| compound | space group | case | functional | remark | result |
|---|---|---|---|---|---|
| AlN | - | As in an interstitial position | DD-RSH-CAM | - | E(0/−) - E_VBM 4.00 eV; E_CBM - E(0/−) 2.47 eV; E(−/3−) - E_VBM 6.35 eV; E_CBM - E(−/3−) 0.12 eV |
| orthorhombic Co₃Y₂P₄ | Cmce | - | r²SCAN | the magnetic order is undecided | highest magnetic moment on any atom 1.23 μ_B; magnetization 0.12 T; unsigned degree of spin polarisation at EF 6 %; energy change from FM to the most stable non-FM ordering -6 meV per magnetic atom |